DFT results

| compound | space group | theory | remark | result |
|---|---|---|---|---|
| MgCN2 | Pnma | HSE06 | - | volume of the unit cell (Z = 4) 169.8 Å³ |
| YCr2GeSi | I4mm | rMS-RPBEl | not the ground state; doubtful | volume of the unit cell 165.9 Å³; number of formula units Z 2; volume per atom 16.59 Å³ |
| Sc8BiSbTe6 | Fmm2 | PBEsol | - | volume of the unit cell 1600 Å³; number of atoms in the cell 64 |
| CoAgAs4 | P2_1/c | PBE | - | volume of the unit cell 216.9 Å³; number of atoms in the cell 12 |